Computed values

Cu2CdSnTe3S (space group Cm), at 300 K; r2SCAN+rVV10; cubic anharmonicity of the forces at classical thermal amplitudes as a percentage of the harmonic term 23; four-phonon share of heat-carrying phonon scattering in per cent 16; off-diagonal contribution to lattice thermal conductivity in percent 2
Al8SbAs7 (space group F-43m, #216), at 600 K; r²SCAN; phonon thermal conductivity 24 W/mK; isotopically pure lattice thermal conductivity 24 W/mK; polycrystalline lattice thermal conductivity (100 nm grain size) 9.9 W/mK; phonon thermal diffusivity Dph 14 mm²/s; CV 1.70 MJ/(m³ K); anharmonic linewidth/frequency (heat-capacity-weighted, %) 0.79
chernovite (YAsO4), holes in the valence band; HSE06 + spin-orbit coupling; S at carrier concentration 1e+18 cm⁻³ and T = 300 K 724 μV/K; S at carrier concentration 1e+19 cm⁻³ and T = 300 K 526 μV/K; S at carrier concentration 1e+20 cm⁻³ and T = 300 K 332 μV/K; S at carrier concentration 1e+21 cm⁻³ and T = 300 K 168 μV/K
Y2Mg3Cu (space group P63/mmc, #194); r²SCAN; density of states at the Fermi energy 0.89 per eV per atom
Fe5PtPdNi (space group Amm2); EAM (force field); incompressibility 149 GPa
a-Ga-Zn-Sn-In-O (cation ratio Ga:Zn:Sn:In = 52:27:16:5); r²SCAN (remark: a learned potential made the glass); static relative permittivity εr 13.126
Ti2FeNiSb2 (space group R3m, #160), holes in the valence band; HSE06 + spin-orbit coupling; S at carrier concentration 1e+18 cm⁻³ and T = 600 K 769 μV/K; S at carrier concentration 1e+19 cm⁻³ and T = 600 K 571 μV/K; S at carrier concentration 1e+20 cm⁻³ and T = 600 K 375 μV/K; S at carrier concentration 1e+21 cm⁻³ and T = 600 K 196 μV/K
ZrPtGe (space group Pnma, #62); r²SCAN; closest Pt–Ge contact distance 2.53 angstrom; closest Zr–Ge contact distance 2.78 angstrom
pseudocubic Si3P4 (space group P-43m, #215); r²SCAN; second-order elastic constant C11 137 GPa; second-order elastic constant C12 48.8 GPa; second-order elastic constant C44 76.9 GPa
Y5Ru2Te2 (space group Cmce, #64); r2SCAN+rVV10; mean net atomic charge of Y from Bader analysis 1.55 e; mean net atomic charge of Ru from Bader analysis -2.39 e; mean net atomic charge of Te from Bader analysis -1.49 e
Y2BiO2 (space group I4/mmm, #139); the RPA on the bulk modulus (on r2SCAN's orbitals); RPA bulk modulus 78.2 GPa
Mg4SnGe (space group R-3m, #166), at 600 K; r²SCAN; phonon frequency below which 50% of the heat is carried 69 1/cm; phonon frequency below which 90% of the heat is carried 203 1/cm
Al7P3Bi2Sb2 (space group R3m); PBEsol; lowest Γ-point phonon frequency excluding acoustic modes (imaginary reported as negative) 24.83 1/cm
fresnoite (Ba2TiSi2O8); r²SCAN; electron Fröhlich coupling constant 10.1; Fröhlich electron-phonon coupling parameter for holes 8.12; ⟨ħω_LO⟩ 43 meV
LaRh3 (space group R-3m, #166); r²SCAN; 5d orbital population per La atom (occupied states) 2.1; normalized first moment of the occupied La 5d projected density of states about EF -2.52 eV; 4f orbital population per La atom (occupied states) 0.2; normalized first moment of the occupied La 4f projected density of states about EF -1.70 eV; 4d orbital population per Rh atom (occupied states) 8.2; normalized first moment of the occupied Rh 4d projected density of states about EF -2.40 eV
InSb3S3Te3 (space group Pm, #6), on the lattice of BiSb3S3Te3; rev-vdW-DF2 (remark: doubtful: the gap is so narrow that the bands may be crossed or inverted); computed minimum direct energy gap 0.456 eV
W3MoSe4S4 (space group P3m1, #156); r2SCAN+rVV10; upper limit of the phonon spectrum 431 1/cm; phonon band center 240 1/cm; Debye temperature θD from the average phonon frequency 460 K; largest phonon DOS gap 0 1/cm; zero-point energy correction 44.6 meV/atom; constant-volume specific heat (Cv, 298 K) 0.242 J/(g K)
Ca2NiPaO6 (space group C2/m); HSE06; computed bandgap 2.4 eV
TiSe5 (space group Cmcm, #63); r2SCAN + spin-orbit coupling (remark: The undoped crystal's own electrons and holes change the coefficient by 10 μV/K or more up to 10¹⁹ per cm³ at 300 K, up to 10¹⁹ at 600 K and up to 10²⁰ at 900 K, and the second set's often at heavier doping and lower temperature too. Those values, of which some even have their sign reversed, hang on the gap, and on giving electrons and holes the same relaxation time. r2SCAN usually makes a gap too narrow); σa/τ (undoped, 300 K) 2.5 ×10¹⁸ per Ω m s; σa/τ (undoped, 600 K) 14 ×10¹⁸ per Ω m s; σa/τ (undoped, 900 K) 27 ×10¹⁸ per Ω m s; undoped electrical conductivity over relaxation time along the b axis at room temperature 0.018 ×10¹⁸ per Ω m s; undoped electrical conductivity over relaxation time along the b axis at 600 K 0.090 ×10¹⁸ per Ω m s; undoped electrical conductivity over relaxation time along the b axis at 900 K 0.20 ×10¹⁸ per Ω m s
Fe4Co8Al3Si (space group R-3m, #166); r²SCAN (remark: metallic, and in good metals electrons carry most of the heat); bulk/shear modulus ratio 1.73; longitudinal sound velocity 7.11 km s⁻¹; vt 4.06 km s⁻¹; average sound speed v_avg 4.51 km s⁻¹; Debye temperature TD 599 K; minimum phonon thermal conductivity 1.7 W/mK
Y2Rh5As2 (space group P4/mmm); r²SCAN; ε″ (interband, 0.5 eV) 54; ε″ (interband, 0.75 eV) 50; ε″ (interband, 1 eV) 44; ε″ (interband, 1.25 eV) 45; ε″ (interband, 1.5 eV) 32; ε″ (interband, 2 eV) 19
(110)-oriented BaIr8P4 surface (space group I4/m, #87), 7.3 Å film; r2SCAN+SOC (remark: doubtful: it includes the strain energy of another functional's geometry); specific surface energy 1.9 J/m^2
CeTh7O16 (space group Fm-3m, #225); r²SCAN; V/N 14 Å^3/atom
Ca3ScTe4 (space group Cmmm, #65); r2SCAN+rVV10; bulk modulus of elasticity 47.0 GPa
La2Cu2O2TeSe (space group P4mm, #99); r²SCAN; electron Fröhlich coupling constant 1.32; electron polaron binding energy Ep 47 meV; polaron effective mass m*p (electron) 0.71 m0; Fröhlich electron-phonon coupling parameter for holes 1.52; binding energy E_pol of a hole polaron 54 meV; hole polaron effective mass 0.92 m0
NaYCr2O8 (space group I-4m2, #119); r²SCAN; electron eff. mass (ab plane) 1.3 m0; electron effective mass along the c axis 1.2 m0
Pt7Cu (space group Fm-3m, #225), dilute W impurity; r²SCAN (remark: it replaces Pt; with a chemical potential of -0.02 eV for the replaced atom); ΔH_sol (elemental solute reference) -1.81 eV
Ag2TaNbO6 (space group C2/m, #12); r²SCAN; total magnetic moment per atom 0.0 Bohr magnetons per atom
CaGdO(BO3) (space group Pnma, #62); r2SCAN shifted to the HSE06 gap; RI (long-wavelength limit) 1.77; electronic contribution to the dielectric constant 3.13; index of refraction at 589 nm 1.79; birefringence Δn at long wavelengths 0.026; birefringence (λ = 589 nm) 0.027; Abbe number Vd 54
PuAl2 (space group Fd-3m, #227); r²SCAN; Pu-site μ_spin magnitude (incl. SOC) 4.98 μB; spin contribution to the total magnetic moment with SOC 5.50 μB per formula unit
La2PSe (space group C2/c, #15); r2SCAN+SOC; density of states within about 0.4 eV of the Fermi energy 0.396 states/eV per atom
TiIrPtZn (space group F-43m, #216); r²SCAN; Drude plasma energy ħΩ_p 4.72 eV; root mean square (RMS) electron velocity on the Fermi surface 3.96 ×10⁵ m/s; ρλ 9.44 ×10⁻¹⁶ Ω m²